First-principles data

When orthorhombic Mn₃K₂Te₄ in Ibam is calculated with r²SCAN+rVV10, the abs(m_spin) on Mn (SOC) is 4.23 μB.